PET-MAD, harmonic, at constant volume, on a structure that the potential relaxed and DFT didn't predicts that monoclinic In3WN5 (space group P2_1) has a harmonic heat capacity at 298 K by a learned potential of 170.1 J/(mol K).
a learned potential, harmonic, at constant volume, without any electrons' part, on a structure that the potential relaxed and DFT didn't predicts that triclinic Ag3CuZnBeSi2Se7S (space group P1) has a harmonic heat capacity at 298 K by a learned potential of 362 J/(mol K).
a learned potential, harmonic, at constant volume, without any electrons' part, on a structure that the potential relaxed and DFT didn't gives anatase titanium dioxide (TiO2) a harmonic heat capacity at 298 K by a learned potential of 54.6 J/(mol K). As measured, TiO2 (I41/amd) has a heat capacity of 55.3 J/(mol K) (anatase, 298.15 K).
PET-MAD, harmonic, at constant volume, on a structure that the potential relaxed and DFT didn't gives monoclinic Sr3La2As4 (space group C2/m) a harmonic heat capacity at 298 K by a learned potential of 217.8 J/(mol K).
a learned potential, harmonic, at constant volume, on a structure that the potential relaxed and DFT didn't predicts that CrTiSbO6 (space group P312) has a harmonic heat capacity at 298 K by a learned potential of 157.5 J/(mol K).
a learned potential, harmonic, at constant volume, without any electrons' part, on a structure that the potential relaxed and DFT didn't gives orthorhombic ScNiAl2 (space group Cmcm) a harmonic heat capacity at 298 K by a learned potential of 89.2 J/(mol K).
a learned potential, harmonic, at constant volume, on a structure that the potential relaxed and DFT didn't predicts that tetragonal La2LuGa4AlO12 (space group I4_1/acd) has a harmonic heat capacity at 298 K by a learned potential of 376 J/(mol K).
PET-MAD, harmonic, at constant volume, on a structure that the potential relaxed and DFT didn't gives orthorhombic LaYMgO4 (space group Pnma) a harmonic heat capacity at 298 K by a learned potential of 142.8 J/(mol K).
a learned potential, harmonic, at constant volume, without any electrons' part, on a structure that the potential relaxed and DFT didn't predicts that tetragonal ScTaCN (space group P4/nmm) has a harmonic heat capacity at 298 K by a learned potential of 72.4 J/(mol K).
a learned potential, harmonic, at constant volume, on a structure that the potential relaxed and DFT didn't gives monoclinic Sc9Mo8Re3Ge4Si12 (space group Pm) (element: Ge) a harmonic heat capacity at 298 K by a learned potential of 785 J/(mol K).
a learned potential, harmonic, at constant volume, without any electrons' part, on a structure that the potential relaxed and DFT didn't gives monoclinic Hf2CoAs (space group P2_1/m) a harmonic heat capacity at 298 K by a learned potential of 94.8 J/(mol K).
a learned potential, harmonic, at constant volume, without any electrons' part, on a structure that the potential relaxed and DFT didn't gives orthorhombic CaAg2 (space group Imma) a harmonic heat capacity at 298 K by a learned potential of 72.6 J/(mol K).
a learned potential, harmonic, at constant volume, without any electrons' part, on a structure that the potential relaxed and DFT didn't predicts that La2BeO4 (space group P21/c) has a harmonic heat capacity at 298 K by a learned potential of 132.3 J/(mol K).
a learned potential, harmonic, at constant volume, on a structure that the potential relaxed and DFT didn't gives rhombohedral Mg8FeAl15O32 (space group R-3m) a harmonic heat capacity at 298 K by a learned potential of 913 J/(mol K).
a learned potential, harmonic, at constant volume, without any electrons' part, on a structure that the potential relaxed and DFT didn't predicts that orthorhombic LiAlSnS4 (space group Imma) has a harmonic heat capacity at 298 K by a learned potential of 150.5 J/(mol K).
a learned potential, harmonic, at constant volume, without any electrons' part, on a structure that the potential relaxed and DFT didn't gives trigonal CsInZr6F26 (space group P3m1) a harmonic heat capacity at 298 K by a learned potential of 700 J/(mol K).
PET-MAD, harmonic, at constant volume, on a structure that the potential relaxed and DFT didn't gives monoclinic Ca3SiSe5 (space group P2_1/m) a harmonic heat capacity at 298 K by a learned potential of 208.8 J/(mol K).
a learned potential, harmonic, at constant volume, without any electrons' part, on a structure that the potential relaxed and DFT didn't predicts that cubic MgPd2Sb (space group Fm-3m) has a harmonic heat capacity at 298 K by a learned potential of 95.6 J/(mol K).
PET-MAD, harmonic, at constant volume, on a structure that the potential relaxed and DFT didn't predicts that trigonal ScC3Bi4 (space group P3) has a harmonic heat capacity at 298 K by a learned potential of 148.8 J/(mol K).
a learned potential, harmonic, at constant volume, without any electrons' part, on a structure that the potential relaxed and DFT didn't gives monoclinic magnesium dititanate (MgTi2O5) (space group Cc) a harmonic heat capacity at 298 K by a learned potential of 144.0 J/(mol K). When MgTi2O5 (Cmcm) is measured, the heat capacity is 146.86 J/(mol K) (298 K, low-temperature calorimetry).
a learned potential, harmonic, at constant volume, without any electrons' part, on a structure that the potential relaxed and DFT didn't predicts that trigonal calcium metaantimonate (CaSb2O6) (space group P-31m) has a harmonic heat capacity at 298 K by a learned potential of 161.1 J/(mol K).
PET-MAD, harmonic, at constant volume, on a structure that the potential relaxed and DFT didn't gives NbAl2C3 (space group R-3m) a harmonic heat capacity at 298 K by a learned potential of 100.8 J/(mol K).
PET-MAD, harmonic, at constant volume, on a structure that the potential relaxed and DFT didn't gives orthorhombic LaHfO (space group Pmma) a harmonic heat capacity at 298 K by a learned potential of 69.9 J/(mol K).
PET-OMat, harmonic, at constant volume, on a structure that the potential relaxed and DFT didn't predicts that orthorhombic Sr3Mo2Al3 (space group Cmcm) has a harmonic heat capacity at 298 K by a learned potential of 187.2 J/(mol K).
PET-MAD, harmonic, at constant volume, on a structure that the potential relaxed and DFT didn't predicts that monoclinic Sr2AlS3 (space group P2_1) has a harmonic heat capacity at 298 K by a learned potential of 136.8 J/(mol K).
PET-OMat, harmonic, at constant volume, on a structure that the potential relaxed and DFT didn't gives tetragonal BaGdO (space group P4/nmm) a harmonic heat capacity at 298 K by a learned potential of 69.0 J/(mol K).
a learned potential, harmonic, at constant volume, without any electrons' part, on a structure that the potential relaxed and DFT didn't gives Ba6Ga2O8(O2) (space group I4/m) a harmonic heat capacity at 298 K by a learned potential of 382 J/(mol K).
a learned potential, harmonic, at constant volume, without any electrons' part, on a structure that the potential relaxed and DFT didn't predicts that monoclinic TeS2O8 (space group C2/c) has a harmonic heat capacity at 298 K by a learned potential of 174 J/(mol K).
PET-MAD, harmonic, at constant volume, on a structure that the potential relaxed and DFT didn't gives orthorhombic In2WN4 (space group Imma) a harmonic heat capacity at 298 K by a learned potential of 133.7 J/(mol K).
a learned potential, harmonic, at constant volume, without any electrons' part, on a structure that the potential relaxed and DFT didn't predicts that Ba8Hf7TiO24 (space group R-3m) has a harmonic heat capacity at 298 K by a learned potential of 824 J/(mol K).
a learned potential, harmonic, at constant volume, on a structure that the potential relaxed and DFT didn't predicts that triclinic Mn8Sb16O33 (space group P1) has a harmonic heat capacity at 298 K by a learned potential of 1134 J/(mol K).
PET-MAD, harmonic, at constant volume, on a structure that the potential relaxed and DFT didn't predicts that orthorhombic In2HfO5 (space group Cmcm) has a harmonic heat capacity at 298 K by a learned potential of 156.8 J/(mol K).